1. Y4BiSb3 [Cmmm]: MACE-MPA-0 (machine-learned potential) volume of the conventional unit cell 488.5 Å³, number of atoms in the cell 16
2. Bi2O2Se [C2/c]: HSE06 volume of the conventional unit cell (Z = 4) 407.9 Å³, volume per atom 20.40 Å³
3. YZn3P3 [P63/mmc]: r2SCAN volume of the conventional unit cell (14 atoms) 270.5 Å³, volume per atom 19.32 Å³
4. BaInGeH [P3m1]: HISS volume of the conventional unit cell (Z = 1) 94.80 Å³
5. BaCdCr2O8 [I-4m2]: r2SCAN+rVV10 volume of the conventional unit cell (24 atoms) 363.4 Å³, volume per atom 15.14 Å³
6. Na2AgPmBr6 [R3]: r2SCAN+rVV10 volume of the conventional unit cell (hexagonal axes, Z = 3) 898.2 Å³
7. Rh3Ir5 [P4/mmm]: r2SCAN volume of the conventional unit cell 112.2 Å³, number of atoms in the cell 8
8. Fe2Pd2Ni5 [C2/m]: PBEsol volume of the conventional unit cell (Z = 2) 209.5 Å³, volume per atom 11.64 Å³
9. Sr2NiIr3Sb4 [P-4m2]: r2SCAN volume of the conventional unit cell 220.1 Å³, number of atoms in the cell 10, volume per atom 22.01 Å³
10. NaSrAs [F-43m]: TM volume of the conventional unit cell (12 atoms) 365.4 Å³
11. K2NiF4-type Sr2TiO4: PBEsol volume of the conventional unit cell 187.2 Å³, number of atoms in the cell 14
12. Zr3MoSe6 [R-3]: r2SCAN volume of the conventional unit cell (hexagonal axes) 679.4 Å³, number of formula units Z 3, volume per atom 22.65 Å³
13. TiNbN2 [C2/m]: PET-OMAD-S (machine-learned potential) volume of the conventional unit cell 238.1 Å³, number of formula units Z 6
14. Ba2Se3 [P-1]: r2SCANh volume of the conventional unit cell 171.0 Å³, number of atoms in the cell 5
15. Bi2Te3 [R-3m]: GFN1-xTB (tight binding) volume of the conventional unit cell (hexagonal axes, Z = 3) 453.3 Å³, volume per atom 30.22 Å³
16. N2S3O2 [C2/c]: SCAN+rVV10 volume of the conventional unit cell (Z = 4) 453.4 Å³
17. 1T-SnSSe: PBE+D3(BJ) volume of the conventional unit cell 72.08 Å³, number of formula units Z 1
18. YScAl2N4 [Cm]: PBE volume of the conventional unit cell 178.5 Å³, number of formula units Z 2
19. Ba2AsCl [R-3m]: HSE06+D3 volume of the conventional unit cell (hexagonal axes) 416.5 Å³, number of formula units Z 3, volume per atom 34.71 Å³
20. B2 LuMg [Pm-3m]: PBE volume of the conventional unit cell (Z = 1) 51.70 Å³, volume per atom 25.85 Å³
21. Ti4GaO2S [P-6m2]: AM05 volume of the conventional unit cell 96.85 Å³, number of atoms in the cell 8
22. Ir4PdAuZn6 [I4/mmm]: PET-MAD-S 1.6 (machine-learned potential) volume of the conventional unit cell (24 atoms) 333.4 Å³, volume per atom 13.89 Å³
23. Mg3HfNi8 [R3m]: r2SCAN volume of the conventional unit cell (hexagonal axes, Z = 3) 464.4 Å³, volume per atom 12.90 Å³
24. In3N2 [P3m1]: PBEsol volume of the conventional unit cell 267.1 Å³, number of atoms in the cell 15, volume per atom 17.81 Å³
25. HfSnS3O [Cm]: r2SCAN volume of the conventional unit cell (Z = 4) 500.8 Å³
26. KNa2CuO2 [I4mm]: r2SCAN+rVV10 volume of the conventional unit cell 197.9 Å³, number of atoms in the cell 12
27. HfZr2TiO8 [I-42m]: r2SCAN volume of the conventional unit cell 263.4 Å³, number of formula units Z 2
28. Sr12Mn6O23 [P-1]: r2SCAN+U volume of the conventional unit cell 543.7 Å³, number of atoms in the cell 41, volume per atom 13.26 Å³
29. Ag32OsO2(N2SO2)7N2 [P1]: r2SCANh volume of the conventional unit cell (Z = 1) 1096 Å³, volume per atom 15.22 Å³
30. K2SiO3 [P21/c]: LDA volume of the conventional unit cell 1128 Å³, number of formula units Z 12
31. TaP [Cmcm]: r2SCAN volume of the conventional unit cell (Z = 4) 124.1 Å³, volume per atom 15.51 Å³
32. WRu4Al3 [I4/mmm]: PBEsol volume of the conventional unit cell 216.7 Å³, number of formula units Z 2